Calculated properties

[r²SCAN] trirutile zinc antimonate: vibrational Helmholtz free energy at 50 K = 72 meV per atom, vibrational Helmholtz free energy at 100 K = 71 meV per atom, vibrational Helmholtz free energy at 200 K = 64 meV per atom, vibrational Helmholtz free energy at 298 K = 49 meV per atom, vibrational Helmholtz free energy at 600 K = -30 meV per atom, vibrational Helmholtz free energy at 1000 K = -189 meV per atom
[r²SCAN] Sr2SnO2S2 (C2/m): vibrational Helmholtz free energy at 50 K = 43 meV per atom, vibrational Helmholtz free energy at 100 K = 40 meV per atom, vibrational Helmholtz free energy at 200 K = 24 meV per atom, vibrational Helmholtz free energy at 298 K = -1 meV per atom, vibrational Helmholtz free energy at 600 K = -118 meV per atom, vibrational Helmholtz free energy at 1000 K = -332 meV per atom
[r²SCAN] Cu2AgPS4 (I-42m): vibrational Helmholtz free energy at 50 K = 39 meV per atom, vibrational Helmholtz free energy at 100 K = 35 meV per atom, vibrational Helmholtz free energy at 200 K = 17 meV per atom, vibrational Helmholtz free energy at 298 K = -11 meV per atom, vibrational Helmholtz free energy at 600 K = -139 meV per atom, vibrational Helmholtz free energy at 1000 K = -366 meV per atom
[r2SCAN+rVV10] Ba3Se2S (P-3m1): vibrational Helmholtz free energy at 50 K = 19 meV per atom, vibrational Helmholtz free energy at 100 K = 13 meV per atom, vibrational Helmholtz free energy at 200 K = -15 meV per atom, vibrational Helmholtz free energy at 298 K = -54 meV per atom, vibrational Helmholtz free energy at 600 K = -218 meV per atom, vibrational Helmholtz free energy at 1000 K = -497 meV per atom
[r2SCAN+rVV10] In4CdSb4Se (R3m): vibrational Helmholtz free energy at 50 K = 20 meV per atom, vibrational Helmholtz free energy at 100 K = 12 meV per atom, vibrational Helmholtz free energy at 200 K = -17 meV per atom, vibrational Helmholtz free energy at 298 K = -57 meV per atom, vibrational Helmholtz free energy at 600 K = -226 meV per atom, vibrational Helmholtz free energy at 1000 K = -509 meV per atom
[r²SCAN] KNaThF6 (P-3): vibrational Helmholtz free energy at 50 K = 41 meV per atom, vibrational Helmholtz free energy at 100 K = 38 meV per atom, vibrational Helmholtz free energy at 200 K = 24 meV per atom, vibrational Helmholtz free energy at 298 K = -1 meV per atom, vibrational Helmholtz free energy at 600 K = -117 meV per atom, vibrational Helmholtz free energy at 1000 K = -329 meV per atom
[r²SCAN] AgLaO3 (Pbcm): vibrational Helmholtz free energy at 50 K = 56 meV per atom, vibrational Helmholtz free energy at 100 K = 54 meV per atom, vibrational Helmholtz free energy at 200 K = 42 meV per atom, vibrational Helmholtz free energy at 298 K = 22 meV per atom, vibrational Helmholtz free energy at 600 K = -77 meV per atom, vibrational Helmholtz free energy at 1000 K = -264 meV per atom
[r²SCAN] BiMgO5As (P-1): vibrational Helmholtz free energy at 50 K = 70 meV per atom, vibrational Helmholtz free energy at 100 K = 68 meV per atom, vibrational Helmholtz free energy at 200 K = 58 meV per atom, vibrational Helmholtz free energy at 298 K = 41 meV per atom, vibrational Helmholtz free energy at 600 K = -47 meV per atom, vibrational Helmholtz free energy at 1000 K = -218 meV per atom
[r²SCAN] CrEr3S6 (Pnnm): vibrational Helmholtz free energy at 50 K = 38 meV per atom, vibrational Helmholtz free energy at 100 K = 35 meV per atom, vibrational Helmholtz free energy at 200 K = 20 meV per atom, vibrational Helmholtz free energy at 298 K = -6 meV per atom, vibrational Helmholtz free energy at 600 K = -126 meV per atom, vibrational Helmholtz free energy at 1000 K = -343 meV per atom
[r²SCAN] PdErSb (F-43m): vibrational Helmholtz free energy at 50 K = 22 meV per atom, vibrational Helmholtz free energy at 100 K = 16 meV per atom, vibrational Helmholtz free energy at 200 K = -8 meV per atom, vibrational Helmholtz free energy at 298 K = -44 meV per atom, vibrational Helmholtz free energy at 600 K = -199 meV per atom, vibrational Helmholtz free energy at 1000 K = -464 meV per atom
[r2SCAN+U] Ti2NiMgO6 (R3): vibrational Helmholtz free energy at 50 K = 73 meV per atom, vibrational Helmholtz free energy at 100 K = 72 meV per atom, vibrational Helmholtz free energy at 200 K = 66 meV per atom, vibrational Helmholtz free energy at 298 K = 54 meV per atom, vibrational Helmholtz free energy at 600 K = -20 meV per atom, vibrational Helmholtz free energy at 1000 K = -172 meV per atom
[r²SCAN] vaterite-type gadolinium orthoborate (C2/c): vibrational Helmholtz free energy at 50 K = 92 meV per atom, vibrational Helmholtz free energy at 100 K = 91 meV per atom, vibrational Helmholtz free energy at 200 K = 84 meV per atom, vibrational Helmholtz free energy at 298 K = 71 meV per atom, vibrational Helmholtz free energy at 600 K = 2 meV per atom, vibrational Helmholtz free energy at 1000 K = -143 meV per atom
[r2SCAN+rVV10] AlGa2AsTe3 (Cm): vibrational Helmholtz free energy at 50 K = 28 meV per atom, vibrational Helmholtz free energy at 100 K = 23 meV per atom, vibrational Helmholtz free energy at 298 K = -35 meV per atom, vibrational Helmholtz free energy at 600 K = -182 meV per atom, vibrational Helmholtz free energy at 1000 K = -436 meV per atom
[r2SCAN+rVV10] InPbBr3 (P2_1/m): vibrational Helmholtz free energy at 50 K = 10 meV per atom, vibrational Helmholtz free energy at 100 K = -2 meV per atom, vibrational Helmholtz free energy at 200 K = -43 meV per atom, vibrational Helmholtz free energy at 298 K = -95 meV per atom, vibrational Helmholtz free energy at 600 K = -300 meV per atom, vibrational Helmholtz free energy at 1000 K = -632 meV per atom
[r²SCAN] Au5Sn (R32): vibrational Helmholtz free energy at 50 K = 10 meV per atom, vibrational Helmholtz free energy at 100 K = -1 meV per atom, vibrational Helmholtz free energy at 200 K = -39 meV per atom, vibrational Helmholtz free energy at 298 K = -90 meV per atom, vibrational Helmholtz free energy at 600 K = -291 meV per atom, vibrational Helmholtz free energy at 1000 K = -617 meV per atom
[r2SCAN+U] MnSrF5 (C2/c): vibrational Helmholtz free energy at 50 K = 47 meV per atom, vibrational Helmholtz free energy at 100 K = 44 meV per atom, vibrational Helmholtz free energy at 200 K = 29 meV per atom, vibrational Helmholtz free energy at 298 K = 5 meV per atom, vibrational Helmholtz free energy at 600 K = -108 meV per atom, vibrational Helmholtz free energy at 1000 K = -316 meV per atom